Computed values

Crystal, Space group, Functional, Result
rutile-type cobalt fluoride, -, PBE0, unit-cell volume 70.74 Å³; number of atoms in the cell 6; volume per atom 11.79 Å³
Ti3SnO, Cmcm, PET-OMat-S (machine-learned potential), unit-cell volume 301.4 Å³; number of atoms in the cell 20; volume per atom 15.07 Å³
CoNiSi4, R-3m, LDA, "unit-cell volume (hexagonal axes, Z = 3) 221.9 Å³"
BaSr2O3, Immm, rigid-ion Morse (force field), unit-cell volume 232.1 Å³; number of formula units Z 2; volume per atom 19.34 Å³
LiMoPO5, Pnma, LDA, unit-cell volume 344.1 Å³; number of atoms in the cell 32
Na2NiF4, I4/mmm, r2SCAN+rVV10, unit-cell volume 175.1 Å³; number of formula units Z 2; volume per atom 12.51 Å³
NbFeBC, P4/nmm, GGA-PBEsol, unit-cell volume 77.59 Å³; number of formula units Z 2; volume per atom 9.699 Å³
ZrV4W, F-43m, r²SCAN, unit-cell volume 364.2 Å³; number of formula units Z 4
YbSn2P2, R-3m, r2SCAN+rVV10, "unit-cell volume (hexagonal axes, 15 atoms) 354.1 Å³; volume per atom 23.61 Å³"
Li2ZrSe3, C2/m, r²SCAN, unit-cell volume (Z = 4) 497.5 Å³; volume per atom 20.73 Å³
LiSbS, P21/m, optB88-vdW, unit-cell volume (6 atoms) 145.9 Å³
CrTiSe3, P21/m, r²SCAN, unit-cell volume 208.3 Å³; number of formula units Z 2
FeCo8Ni3, P-31m, MEAM (force field), unit-cell volume 133.3 Å³; number of atoms in the cell 12
Li5CN3, Cm, r²SCAN, unit-cell volume 145.4 Å³; number of formula units Z 2
Zn2SnSe4, I-42m, GGA-PBEsol, unit-cell volume (Z = 2) 349.1 Å³
MnP-type cobalt arsenide, -, GGA-PBE, unit-cell volume 107.8 Å³; number of formula units Z 4
C2N4O4Te3, C2/c, HSE06+D3, unit-cell volume (Z = 4) 981.5 Å³
HfZrMoNi, P4mm, HSE06, unit-cell volume 69.13 Å³; number of formula units Z 1
zinc blende cadmium sulphide, F-43m, r2SCAN+rVV10, unit-cell volume (Z = 4) 200.3 Å³
antifluorite K2O, Fm-3m, r²SCAN, unit-cell volume (Z = 4) 258.8 Å³; volume per atom 21.56 Å³
antiperovskite CdCNi3, -, GGA-PBE, unit-cell volume 57.54 Å³; number of atoms in the cell 5
LaAuCd, P-62m, r²SCAN, unit-cell volume 226.9 Å³; number of atoms in the cell 9
MoRh, Amm2, r²SCAN, unit-cell volume 176.5 Å³; number of atoms in the cell 12
ordered Sn0.25Si0.25Ge0.5, R3m, PET-OMAD-S (machine-learned potential), "unit-cell volume (hexagonal axes, 12 atoms) 296.6 Å³"
ordered PbZr0.5Ti0.5O3, R3m, MACE-MPA-0 (machine-learned potential), unit-cell volume (hexagonal axes) 421.6 Å³; number of atoms in the cell 30; volume per atom 14.05 Å³
TlCuGa2O4, C2, HSE06+D3, unit-cell volume 225.6 Å³; number of formula units Z 2
Hf2TiNi2, Immm, GGA-PBEsol, unit-cell volume 160.3 Å³; number of formula units Z 2; volume per atom 16.03 Å³
SrSbO2Cl, P21/m, HSE06, unit-cell volume 215.9 Å³; number of atoms in the cell 10
NaH2SI, Pmma, r2SCAN+rVV10, unit-cell volume 233.7 Å³; number of atoms in the cell 10
ZnSnAs2, P-4m2, HSE12s, unit-cell volume 101.8 Å³; number of formula units Z 1
high quartz (silica), -, GGA-PBEsol, unit-cell volume 123.7 Å³; number of atoms in the cell 9
La8PbBi5, I-4, r2SCAN+rVV10, unit-cell volume (Z = 2) 961.0 Å³